{"compound": "Y6Ge3Se2S", "space_group": "#12", "method": "r2SCAN", "resistivity times mean free path along worst axis [×10⁻¹⁶ Ω m²]": 79.3}
{"compound": "Cu4Ba3Si4", "space_group": "#12", "method": "r2SCAN", "resistivity times mean free path along worst axis [×10⁻¹⁶ Ω m²]": 30.0}
{"compound": "Zn2Pd3Li3", "space_group": "#160", "method": "r2SCAN", "resistivity times mean free path along worst axis [×10⁻¹⁶ Ω m²]": 12.5}
{"compound": "Ga3Pt4NiSr2", "space_group": "#115", "method": "r2SCAN", "resistivity times mean free path along worst axis [×10⁻¹⁶ Ω m²]": 29.8, "spin polarisation of current [%]": 33}
{"compound": "Cu2EuGe2", "space_group": "#139", "method": "r2SCAN", "resistivity times mean free path along worst axis [×10⁻¹⁶ Ω m²]": 15.6}
{"compound": "CuTi2Zr", "space_group": "#123", "method": "r2SCAN", "resistivity times mean free path along worst axis [×10⁻¹⁶ Ω m²]": 31.5}
{"compound": "Al3Zn2Au5", "space_group": "#2", "method": "r2SCAN", "resistivity times mean free path along worst axis [×10⁻¹⁶ Ω m²]": 18.5}
{"compound": "Al4ZnPd3La2", "space_group": "#115", "method": "r2SCAN", "resistivity times mean free path along worst axis [×10⁻¹⁶ Ω m²]": 23.5}
{"compound": "Pt6CuAl", "space_group": "P4/mmm", "method": "r2SCAN", "resistivity times mean free path along worst axis [×10⁻¹⁶ Ω m²]": 6.94}
{"compound": "Cu5Si2Te7", "space_group": "#5", "method": "r²SCAN+rVV10", "resistivity times mean free path along worst axis [×10⁻¹⁶ Ω m²]": 54.4}
{"compound": "In5IrLa", "space_group": "#123", "method": "r2SCAN", "resistivity times mean free path along worst axis [×10⁻¹⁶ Ω m²]": 25.2}
{"compound": "Sc5ZrAg4", "space_group": "P4/mmm", "method": "r2SCAN", "resistivity times mean free path along worst axis [×10⁻¹⁶ Ω m²]": 25.0}
{"compound": "HfNiTe2", "space_group": "#64", "method": "r²SCAN+rVV10", "resistivity times mean free path along worst axis [×10⁻¹⁶ Ω m²]": 200}
{"compound": "Pd5Cu2Ag2", "space_group": "P-1", "method": "r2SCAN", "resistivity times mean free path along worst axis [×10⁻¹⁶ Ω m²]": 16.6}
{"compound": "SrAlSi2", "space_group": "Pnma", "method": "r2SCAN", "resistivity times mean free path along worst axis [×10⁻¹⁶ Ω m²]": 124}
{"compound": "La2FeIrSi4", "space_group": "Amm2", "method": "r2SCAN", "resistivity times mean free path along worst axis [×10⁻¹⁶ Ω m²]": 57.5}
{"compound": "AuAgMg2Ba", "space_group": "#107", "method": "r2SCAN", "resistivity times mean free path along worst axis [×10⁻¹⁶ Ω m²]": 22.5}
{"compound": "YCoRuP2", "space_group": "I-4m2", "method": "r2SCAN", "resistivity times mean free path along worst axis [×10⁻¹⁶ Ω m²]": 18.4}
{"compound": "PtZr5", "space_group": "#65", "method": "r2SCAN", "resistivity times mean free path along worst axis [×10⁻¹⁶ Ω m²]": 23.2}
{"compound": "Ti3TaC", "space_group": "C2/m", "method": "r2SCAN", "resistivity times mean free path along worst axis [×10⁻¹⁶ Ω m²]": 19.9}
{"compound": "PdIr3Zr4", "space_group": "#6", "method": "r2SCAN", "resistivity times mean free path along worst axis [×10⁻¹⁶ Ω m²]": 21.2}
{"compound": "Rh2Ni5V2", "space_group": "#2", "method": "r2SCAN", "resistivity times mean free path along worst axis [×10⁻¹⁶ Ω m²]": 17.0}
{"compound": "Ir3Rh4Co2", "space_group": "#12", "method": "r2SCAN", "resistivity times mean free path along worst axis [×10⁻¹⁶ Ω m²]": 12.9}
{"compound": "ZnAu2PtBa8", "space_group": "#10", "method": "r2SCAN", "resistivity times mean free path along worst axis [×10⁻¹⁶ Ω m²]": 48.3, "spin polarisation of current [%]": -2}
{"compound": "Pd2SrAsP", "space_group": "#139", "method": "r2SCAN", "resistivity times mean free path along worst axis [×10⁻¹⁶ Ω m²]": 78.9}
{"compound": "Cm2Sb", "space_group": "#139", "method": "r²SCAN+rVV10", "resistivity times mean free path along worst axis [×10⁻¹⁶ Ω m²]": 37.2, "spin polarisation of current [%]": 61}
{"compound": "InCuHf4N2", "space_group": "#187", "method": "r2SCAN", "resistivity times mean free path along worst axis [×10⁻¹⁶ Ω m²]": 47.1}
{"compound": "SnCuAg2Se3S", "space_group": "#8", "method": "r²SCAN+rVV10", "resistivity times mean free path along worst axis [×10⁻¹⁶ Ω m²]": 32.9}
{"compound": "Y4As3Te", "space_group": "#47", "method": "r²SCAN+rVV10", "resistivity times mean free path along worst axis [×10⁻¹⁶ Ω m²]": 31.8}
{"compound": "Ga8Cu3La3", "space_group": "#71", "method": "r2SCAN", "resistivity times mean free path along worst axis [×10⁻¹⁶ Ω m²]": 48.9}
{"compound": "Zn6AuPt2", "space_group": "#71", "method": "r2SCAN", "resistivity times mean free path along worst axis [×10⁻¹⁶ Ω m²]": 15.1}
{"compound": "AlYb2Si2", "space_group": "#127", "method": "r2SCAN", "resistivity times mean free path along worst axis [×10⁻¹⁶ Ω m²]": 19.1}